Calculated properties

Formula; Functional; Result
Fm-3m Pt(110) on Pnnm Ti2Se(100); r2SCAN+rVV10; "separation work 5.15 J m⁻²; shortest interatomic distance across the interface 2.40 Å; contact potential difference 1.59 eV"
Na2O(110)/Ca3AsN(100) junction, coincidence cell 2; r2SCAN+rVV10; "separation work 1.24 J m⁻²; shortest interatomic distance across the interface 2.21 Å; interfacial dipole -0.101 eV"
Fm-3m Cu(110) on C2/m CoGe(100); r2SCAN+rVV10; "separation work 3.63 J m⁻²; shortest interatomic distance across the interface 2.50 Å; contact potential difference -0.165 eV"
Cd(0001)/VB(111) (CrB type) interface; r2SCAN+rVV10; "ideal work of separation (W_sep) 1.93 J m⁻²; adhesion work (no more than twice the surface energy of the metal) 0.92 J m⁻²; contact angle 0 deg; interface distance d_int 2.17 Å"
cubic GaN(110)/InGaSb2(100) [zincblende (110)] junction; r2SCAN+rVV10; "separation work 1.04 J m⁻²; shortest interatomic distance across the interface 2.25 Å; interfacial dipole 0.135 eV"
KI(100)/SnO2(100) junction; r2SCAN+rVV10; "separation work 0.493 J m⁻²; shortest interatomic distance across the interface 2.59 Å; interfacial dipole -1.73 eV"
NiAl(110)/Hf(10-11) junction; r2SCAN+rVV10; "separation work 3.74 J m⁻²; shortest interatomic distance across the interface 2.47 Å; contact potential difference 0.91 eV"
Re(0001)/Mo-terminated SrMoO3(001) (cubic perovskite type) interface; r2SCAN+rVV10; "ideal work of separation (W_sep) 2.97 J m⁻²; adhesion work (no more than twice the surface energy of the metal) 2.97 J m⁻²; contact angle 94 deg; interface distance d_int 2.01 Å"